Simulation summary

| Compound | Symmetry | Functional | Result |
|---|---|---|---|
| LaY₃Se₄ | Pm3̄m | r2SCAN+rVV10 | 400–700 nm absorption cross section per volume of a sphere in water in the small-particle limit 50 μm²/μm³; 700–1350 nm absorption cross section per volume of a sphere in water in the small-particle limit 7.1 μm²/μm³ |
| AgZn₃F₈ | Cm | r2SCAN meta-GGA | Js 0.073 T |
| PdAsS (100) | Pbcn | r2SCAN+rVV10 | surface electron affinity (semilocal DFT) 4.89 eV; semilocal ionisation potential IP = E_vac − EV 5.73 eV |
| Fe₂NiIr₃ | Cmmm | r2SCAN meta-GGA | largest sphere-integrated spin magnetisation 3.26 μ_B |
| ZrRhPtIn | F-43m | r2SCAN meta-GGA | total DOS at the Fermi energy calculated with SOC 0.57 per eV per atom |
| HfMoCo₄ | F4̄3m | r2SCAN meta-GGA | unscreened free-electron (Drude) plasma energy 2.61 eV; lowest plasmon energy 9.40 eV; −ε1/ε2 at 633 nm 0.09; solar absorptance at zero transmittance 35 %; visible transmittance T_vis at a film thickness of 10 nm 17 %; interband ε2 averaged over 800–2500 nm 68 |
| monoclinic NiCo₂Se₄ | - | r2SCAN meta-GGA | volume per atom 17 A^3/atom |
| Ta₂In | I4/mmm | HSE06 hybrid DFT | lowest zone-center optical phonon frequency (negative if imaginary) 145.4 1/cm |